{"formula": "lithium nitrate", "sg": "R-3c", "xc": "r2SCAN", "cell volume V (hexagonal axes, Z = 6) [Å³]": 283.5}
{"formula": "Mn4AsTe2", "sg": "I4/mmm", "xc": "r2SCAN", "cell volume V [Å³]": 345.8, "number of atoms in the cell": 14}
{"formula": "Cs2GeBrCl3", "sg": "Imm2", "xc": "r²SCAN+rVV10", "cell volume V [Å³]": 492.5, "number of formula units Z": 2}
{"formula": "Ti4Ni4In2BiSb", "sg": "I-4", "xc": "r²SCAN+rVV10", "cell volume V [Å³]": 414.9, "number of formula units Z": 2}
{"formula": "BaMgPt2Zn", "sg": "I-4m2", "xc": "TM", "cell volume V [Å³]": 212.0, "number of atoms in the cell": 10}
{"formula": "intermetallic BaZn", "sg": "R-3m", "xc": "r2SCAN", "cell volume V (hexagonal axes, 12 atoms) [Å³]": 484.4, "volume per atom [Å³]": 40.37}
{"formula": "intermetallic TaNb2Mo5", "sg": "I4/mmm", "xc": "HSE12+SOC", "cell volume V (16 atoms) [Å³]": 258.6, "volume per atom [Å³]": 16.16}
{"formula": "K2HgF2Cl2", "sg": "I4/mmm", "xc": "PBEsol", "cell volume V [Å³]": 370.6, "number of atoms in the cell": 14}